{"formula": "ScSb3Se4Te2", "sg": "No. 1", "case": "neutral missing Sb atom (v(Sb)) (site 2 of 3), vs. pure elements, 30 atoms/cell", "xc": "OFR2", "remark": "doubtful: it includes the strain energy of another functional's geometry", "formation energy [eV]": 2.25}
{"formula": "LuRh3C", "sg": "No. 221", "xc": "DFT-r2SCAN", "formation energy [eV/atom]": -0.58}
{"formula": "IrTe8I5", "sg": "No. 2", "xc": "r²SCAN+rVV10", "distance to the next valence band [eV]": 0.00}
{"formula": "MnFe5Co6", "sg": "No. 71", "xc": "DFT-r2SCAN", "field gradient Vzz (Mn) [×10²¹ V/m²]": -0.06, "field gradient's asymmetry (Mn)": 0.43, "quadrupole coupling size (Mn) [MHz]": 0.468, "highest NQR line (Mn) [MHz]": 0.136}
{"formula": "half-Heusler TiNiGe", "sg": "F-43m", "case": "at 600 K", "xc": "DFT-r2SCAN", "cubic forces at classical thermal displacements percent of harmonic": 18, "four phonon percent of heat carrying phonons scattering": 9, "tunnelling percent of conductivity": 1}
{"formula": "Na3WO3F3", "sg": "R3", "case": "+2.4% uniaxial strain along [0001]", "xc": "PET-MAD-S 1.6 (machine-learned potential)", "energy relative to the unstrained cell [meV/atom]": 1.351, "uniaxial stress, positive in tension [GPa]": 1.362}
{"formula": "MgIn2SnAs4", "sg": "No. 121", "case": "Sb substituting for Sn (Sb(Sn)), defect formation energy minimized over growth conditions", "xc": "r²SCAN+rVV10 with HSE06 band edges", "formation energy with Fermi level in mid gap [eV]": 0.54}
{"formula": "LiFeP2O7", "sg": "No. 4", "case": "T/K = 300", "xc": "r²SCAN+U", "cubic forces at classical thermal displacements percent of harmonic": 13, "four phonon percent of heat carrying phonons scattering": 16, "tunnelling percent of conductivity": 8}
{"formula": "Rb3Zr2I7", "sg": "No. 15", "xc": "DFT-PBEsol", "magnetic moment [μB/atom]": 0.00}
{"formula": "ilmenite-type MgGeO3", "case": "Mg antisite on the Ge site (Mg(Ge))", "xc": "r²SCAN with HSE06 band edges", "remark": "further charges may be stable", "unpaired electrons (charge -1)": 1, "unpaired electrons (charge -2)": 0.00}
{"formula": "KSr2O6I", "sg": "No. 148", "xc": "DFT-r2SCAN", "formation energy [eV/atom]": -1.94}
{"formula": "NbI2Br2Cl", "sg": "No. 2", "xc": "r²SCAN+rVV10", "electrons per atom (filled shells, Nb 4d)": 3.7, "electrons per atom (filled shells, I 5p)": 5.1, "band centre from the valence band top (filled shells, I 5p) [eV]": -1.54, "electrons per atom (filled shells, Br 4p)": 5.2, "band centre from the valence band top (filled shells, Br 4p) [eV]": -2.22, "electrons per atom (filled shells, Cl 3p)": 5.3}